First-principles data

| formula | space group | system | functional | remark | result |
|---|---|---|---|---|---|
| Mg2TiO4 | P4122 | electrons | r²SCAN + SOC | The electrons are so heavy that they may hop rather than move in bands, which the calculation assumes | largest ratio of power factor to scattering time at 300 K 9.2 ×10¹⁰ W/(m K² s); largest ratio of power factor to scattering time at 600 K 14 ×10¹⁰ W/(m K² s) |
| cotunnite (PbCl2) | Pnma | electrons | r²SCAN + SOC | - | largest ratio of power factor to scattering time at 300 K 11 ×10¹⁰ W/(m K² s); largest ratio of power factor to scattering time at 600 K 24 ×10¹⁰ W/(m K² s); largest ratio of power factor to scattering time at 900 K 33 ×10¹⁰ W/(m K² s) |
| Y6WO12 | R-3 | p-type transport | r²SCAN + SOC | - | largest ratio of power factor to scattering time at 300 K 19 ×10¹⁰ W/(m K² s); largest ratio of power factor to scattering time at 600 K 21 ×10¹⁰ W/(m K² s); largest ratio of power factor to scattering time at 900 K 20 ×10¹⁰ W/(m K² s) |
| pyrochlore lanthanum dititanate | - | electrons as charge carriers | HSE06 + SOC | - | peak τ-scaled power factor σS²/τ at 300 K under the constraint abs(S) ≥ 100 μV K⁻¹ 7.8 ×10¹⁰ W/(m K² s) |
| cubic struvite analogue CsMgAsO4·6H2O | - | p-type transport | r²SCAN + SOC | The holes are so heavy that they may hop rather than move in bands, which the calculation assumes | largest ratio of power factor to scattering time at 300 K 14 ×10¹⁰ W/(m K² s); largest ratio of power factor to scattering time at 600 K 15 ×10¹⁰ W/(m K² s); largest ratio of power factor to scattering time at 900 K 13 ×10¹⁰ W/(m K² s) |
| SnTeSe4 | C2/m | electrons as charge carriers | r²SCAN + SOC | The undoped crystal's own electrons and holes change the coefficient by 10 μV/K or more up to 10¹⁸ per cm³ at 300 K, up to 10¹⁹ at 600 K and up to 10²⁰ at 900 K, and the second set's often at heavier doping and lower temperature too. Those values hang on the gap, and on giving electrons and holes the same relaxation time. r2SCAN usually makes a gap too narrow. HSE06 gives these bands a gap of 0.47 eV | largest ratio of power factor to scattering time at 300 K 7.3 ×10¹⁰ W/(m K² s); largest ratio of power factor to scattering time at 600 K 24 ×10¹⁰ W/(m K² s); largest ratio of power factor to scattering time at 900 K 42 ×10¹⁰ W/(m K² s) |
| Mg3CrN4 | Pmn21 | holes | r²SCAN + SOC | - | largest ratio of power factor to scattering time at 300 K 16 ×10¹⁰ W/(m K² s); largest ratio of power factor to scattering time at 600 K 30 ×10¹⁰ W/(m K² s); largest ratio of power factor to scattering time at 900 K 37 ×10¹⁰ W/(m K² s) |
| ordered Hg0.5Zn0.5Te | Pmn21 | p-type transport | r²SCAN + SOC | The undoped crystal's own electrons and holes change the coefficient by 10 μV/K or more up to 10¹⁸ per cm³ at 600 K and up to 10¹⁹ at 900 K, and the second set's often at heavier doping and lower temperature too. Those values, of which some even have their sign reversed, hang on the gap, and on giving electrons and holes the same relaxation time. r2SCAN usually makes a gap too narrow. HSE06 gives these bands a gap of 0.69 eV | largest ratio of power factor to scattering time at 300 K 5.0 ×10¹⁰ W/(m K² s); largest ratio of power factor to scattering time at 600 K 15 ×10¹⁰ W/(m K² s); largest ratio of power factor to scattering time at 900 K 26 ×10¹⁰ W/(m K² s) |
| CaLaCuSe2S | Cmcm | holes | r²SCAN + SOC | - | largest ratio of power factor to scattering time at 300 K 10 ×10¹⁰ W/(m K² s); largest ratio of power factor to scattering time at 600 K 27 ×10¹⁰ W/(m K² s); largest ratio of power factor to scattering time at 900 K 38 ×10¹⁰ W/(m K² s) |
| Er2Si2O7 | C2/m | electrons | r²SCAN + SOC | - | largest ratio of power factor to scattering time at 300 K 2.9 ×10¹⁰ W/(m K² s); largest ratio of power factor to scattering time at 600 K 8.0 ×10¹⁰ W/(m K² s); largest ratio of power factor to scattering time at 900 K 14 ×10¹⁰ W/(m K² s) |
| LiInSi2O6 | C2/c | electrons as charge carriers | HSE06 + SOC | - | largest ratio of power factor to scattering time at 300 K 2.8 ×10¹⁰ W/(m K² s); largest ratio of power factor to scattering time at 600 K 7.8 ×10¹⁰ W/(m K² s); largest ratio of power factor to scattering time at 900 K 14 ×10¹⁰ W/(m K² s) |
| α-quartz germanium dioxide | P3121 | p-type transport | HSE06 + SOC | The holes are so heavy that they may hop rather than move in bands, which the calculation assumes | largest ratio of power factor to scattering time at 300 K 23 ×10¹⁰ W/(m K² s); largest ratio of power factor to scattering time at 600 K 24 ×10¹⁰ W/(m K² s); largest ratio of power factor to scattering time at 900 K 24 ×10¹⁰ W/(m K² s) |
| KH3PO3F | P21/c | electrons as charge carriers | HSE06 + SOC | - | largest ratio of power factor to scattering time at 300 K 10 ×10¹⁰ W/(m K² s); largest ratio of power factor to scattering time at 600 K 22 ×10¹⁰ W/(m K² s); largest ratio of power factor to scattering time at 900 K 29 ×10¹⁰ W/(m K² s) |
| Sr2WO5 | C2/c | p-type transport | r²SCAN + SOC | - | largest ratio of power factor to scattering time at 300 K 8.5 ×10¹⁰ W/(m K² s); largest ratio of power factor to scattering time at 600 K 19 ×10¹⁰ W/(m K² s); largest ratio of power factor to scattering time at 900 K 27 ×10¹⁰ W/(m K² s) |
| Ag3SbSe4 | I-42m | holes | r²SCAN + SOC | The undoped crystal's own electrons and holes change the coefficient by 10 μV/K or more up to 10¹⁹ per cm³ at 300 K, up to 10²⁰ at 600 K and up to 10²⁰ at 900 K, and the second set's often at heavier doping and lower temperature too. Those values, of which some even have their sign reversed, hang on the gap, and on giving electrons and holes the same relaxation time. r2SCAN can close a real gap. HSE06 gives these bands a gap of 0.45 eV | largest ratio of power factor to scattering time at 300 K 15 ×10¹⁰ W/(m K² s); largest ratio of power factor to scattering time at 600 K 47 ×10¹⁰ W/(m K² s); largest ratio of power factor to scattering time at 900 K 71 ×10¹⁰ W/(m K² s) |
| CaGa2As2 | R-3m | p-type transport | r²SCAN + SOC | The undoped crystal's own electrons and holes change the coefficient by 10 μV/K or more up to 10¹⁹ per cm³ at 600 K and up to 10¹⁹ at 900 K, and the second set's often at heavier doping and lower temperature too. Those values hang on the gap, and on giving electrons and holes the same relaxation time. r2SCAN usually makes a gap too narrow. HSE06 gives these bands a gap of 0.38 eV | largest ratio of power factor to scattering time at 300 K 2.1 ×10¹⁰ W/(m K² s); largest ratio of power factor to scattering time at 600 K 5.5 ×10¹⁰ W/(m K² s); largest ratio of power factor to scattering time at 900 K 10 ×10¹⁰ W/(m K² s) |
| Mg2TaN3 | C2/m | electrons as charge carriers | HSE06 + SOC | - | peak τ-scaled power factor σS²/τ at 300 K under the constraint abs(S) ≥ 100 μV K⁻¹ 3.4 ×10¹⁰ W/(m K² s); peak τ-scaled power factor σS²/τ at 600 K under the constraint abs(S) ≥ 100 μV K⁻¹ 26 ×10¹⁰ W/(m K² s) |
| cubic rubidium cadmium fluoride | - | electrons as charge carriers | HSE06 + SOC | - | largest ratio of power factor to scattering time at 300 K 2.8 ×10¹⁰ W/(m K² s); largest ratio of power factor to scattering time at 600 K 7.8 ×10¹⁰ W/(m K² s); largest ratio of power factor to scattering time at 900 K 14 ×10¹⁰ W/(m K² s) |
| Li4MoO5 | P-1 | electrons as charge carriers | HSE06 + SOC | - | largest ratio of power factor to scattering time at 300 K 15 ×10¹⁰ W/(m K² s); largest ratio of power factor to scattering time at 600 K 18 ×10¹⁰ W/(m K² s); largest ratio of power factor to scattering time at 900 K 17 ×10¹⁰ W/(m K² s) |
| CaAg2Te2 | P-3m1 | electrons as charge carriers | r²SCAN + SOC | - | peak τ-scaled power factor σS²/τ at 900 K under the constraint abs(S) ≥ 100 μV K⁻¹ 8.6 ×10¹⁰ W/(m K² s) |
| parkerite-type Pd3Bi2Se2 | - | electrons as charge carriers | r²SCAN + SOC | The undoped crystal's own electrons and holes change the coefficient by 10 μV/K or more up to 10²¹ per cm³ at 300 K, up to 10²¹ at 600 K and up to 10²¹ at 900 K, and the second set's often at heavier doping and lower temperature too. Those values hang on the overlap, and on giving electrons and holes the same relaxation time. r2SCAN can close a real gap. HSE06 gives these bands no gap | largest ratio of power factor to scattering time at 300 K 0.66 ×10¹⁰ W/(m K² s); largest ratio of power factor to scattering time at 600 K 1.8 ×10¹⁰ W/(m K² s); largest ratio of power factor to scattering time at 900 K 2.7 ×10¹⁰ W/(m K² s) |
| scheelite-type potassium periodate | - | p-type transport | HSE06 + SOC | The holes are so heavy that they may hop rather than move in bands, which the calculation assumes | largest ratio of power factor to scattering time at 300 K 13 ×10¹⁰ W/(m K² s); largest ratio of power factor to scattering time at 600 K 14 ×10¹⁰ W/(m K² s); largest ratio of power factor to scattering time at 900 K 15 ×10¹⁰ W/(m K² s) |
| YZnPO | R-3m | electrons | HSE06 + SOC | - | largest ratio of power factor to scattering time at 300 K 28 ×10¹⁰ W/(m K² s); largest ratio of power factor to scattering time at 600 K 61 ×10¹⁰ W/(m K² s); largest ratio of power factor to scattering time at 900 K 86 ×10¹⁰ W/(m K² s) |
| barium magnesium fluoride (BaMgF4) | Cmcm | p-type transport | HSE06 + SOC | The holes are so heavy that they may hop rather than move in bands, which the calculation assumes | largest ratio of power factor to scattering time at 300 K 15 ×10¹⁰ W/(m K² s); largest ratio of power factor to scattering time at 600 K 19 ×10¹⁰ W/(m K² s); largest ratio of power factor to scattering time at 900 K 21 ×10¹⁰ W/(m K² s) |